DFT results

- tetragonal BeSiSb₂ (#122), temperature: 300: Boltzmann equation in PBEsol mean lattice thermal conductivity at 300 K by the Boltzmann equation in PBEsol 68.09 W/(m K), lattice thermal conductivity in its worst direction at 300 K by the Boltzmann equation in PBEsol 66.76 W/(m K), ratio of the best direction's lattice thermal conductivity to the worst's at 300 K by the Boltzmann equation in PBEsol 1.03, mean width of the phonons, as a share of their frequency, at 300 K by the Boltzmann equation in PBEsol 0.17 %, share of the lattice thermal conductivity that is tunnelling between modes at 300 K by the Boltzmann equation in PBEsol 0.30 %